DFT results

Calculations on Ni2In-type MnFeGe with r2SCAN yield a width of hyperbolic range of 0.00 eV and a mean interband ε2 from 800 to 2500 nm of 26.